Calculations on the Mg-Pd-Al compound MgPd8Al2 (Immm) with DFT-r2SCAN yield a mean Bader charge (Mg) of 1.61 e, a mean Bader charge (Pd) of -0.68 e and a mean Bader charge (Al) of 1.91 e.
With DFT-r2SCAN, we obtain for the calcium lanthanum copper oxide CaLa2Cu2O6 (I4/mmm) a mean Bader charge (Ca) of 1.57 e, a mean Bader charge (La) of 2.11 e, a mean Bader charge (Cu) of 1.07 e and a mean Bader charge (O) of -1.32 e.
With DFT-r2SCAN, we obtain for Gd2Ru2Ir3B4 (Fmmm) a mean Bader charge (Gd) of 1.66 e, a mean Bader charge (Ru) of -0.19 e, a mean Bader charge (Ir) of -0.91 e and a mean Bader charge (B) of -0.05 e.
Calculations on the calcium indium nitride Ca8InN4 (I4/m) with DFT-r2SCAN yield a mean Bader charge (Ca) of 1.31 e, a mean Bader charge (In) of -2.09 e and a mean Bader charge (N) of -2.10 e.